{"formula": "Ni16Ta6Ge3As4", "sg": "I4/mmm", "xc": "r²SCAN", "modulus of rigidity [GPa]": 87, "modulus of elasticity in tension [GPa]": 232}
{"formula": "CuPt3Ni2", "sg": "P4/mmm", "xc": "r²SCAN", "modulus of rigidity [GPa]": 89.1, "modulus of elasticity in tension [GPa]": 236, "Poisson ratio": 0.32, "ρ [g/cm^3]": 16, "K [GPa]": 224, "universal anisotropy factor AU": 0.63}
{"formula": "ScP3O9", "sg": "Cc", "xc": "r²SCAN", "modulus of rigidity [GPa]": 42, "modulus of elasticity in tension [GPa]": 97}
{"formula": "VBeLa3S7", "sg": "P6_3", "xc": "r²SCAN", "modulus of rigidity [GPa]": 29.7, "modulus of elasticity in tension [GPa]": 76.3, "Poisson ratio": 0.29, "ρ [g/cm^3]": 4.33, "K [GPa]": 59.4, "universal anisotropy factor AU": 0.09}
{"formula": "InAg2Sr", "sg": "Pnma", "xc": "r²SCAN", "modulus of rigidity [GPa]": 15, "modulus of elasticity in tension [GPa]": 41}
{"formula": "In2Pd3Sr", "sg": "P6/mmm", "xc": "r²SCAN", "modulus of rigidity [GPa]": 45.1, "modulus of elasticity in tension [GPa]": 117, "Poisson ratio": 0.29, "ρ [g/cm^3]": 8.33, "K [GPa]": 90.4, "universal anisotropy factor AU": 0.15}
{"formula": "MnAgAsS3", "sg": "P4_322", "xc": "r²SCAN", "modulus of rigidity [GPa]": 17.3, "modulus of elasticity in tension [GPa]": 46.4, "Poisson ratio": 0.34, "ρ [g/cm^3]": 4.66, "K [GPa]": 48.6, "universal anisotropy factor AU": 0.62}
{"formula": "GaPt12Pd3", "sg": "P4/mmm", "xc": "r²SCAN", "modulus of rigidity [GPa]": 61.4, "modulus of elasticity in tension [GPa]": 170, "Poisson ratio": 0.39, "ρ [g/cm^3]": 18.8, "K [GPa]": 247, "universal anisotropy factor AU": 0.45}